| crystal | space group | case | method | result |
|---|---|---|---|---|
| MnIrPt2 | P4/mmm | - | r2SCAN+rVV10 | density of states within about 0.4 eV of the Fermi energy 0.757 states/eV per atom; highest spin magnetic moment among all atomic sites 3.945 μB |
| Mg13Ag2 | P-1 | - | LDA | density of states within about 0.4 eV of the Fermi energy 0.354 states/eV per atom |
| Ta₃Mo₂WB₆ | No. 5 | - | PBEsol | density of states within about 0.4 eV of the Fermi energy 0.343 states/eV per atom |
| LaZnHfAs₃ | No. 11 | neutral arsenic vacancy (next to 2 Hf, 3 La and 1 Zn), 24-atom cell | HSE06 | density of states within about 0.4 eV of the Fermi energy 0.131 states/eV per atom |
| TiTaMo₄ | No. 216 | - | r2SCAN+rVV10 | density of states within about 0.4 eV of the Fermi energy 0.706 states/eV per atom |
| Ta₂MoVS₈ | No. 25 | sulfur-site chlorine (next to 2 Ta and 1 V), 6.25% Cl | r2SCAN+D3(BJ) | density of states within about 0.4 eV of the Fermi energy 0.298 states/eV per atom; spin polarization around the Fermi energy -14.76 %; net spin magnetization integrated over the cell 2.91 μB; highest spin magnetic moment among all atomic sites 1.287 μB |
| ScTi₅N₆ | No. 12 | at 2 GPa | PBEsol | density of states within about 0.4 eV of the Fermi energy 0.372 states/eV per atom |
| SrCuO₂ | No. 63 | copper-site tungsten, 12.5% W | r2SCAN+SOC | density of states within about 0.4 eV of the Fermi energy 0.193 states/eV per atom |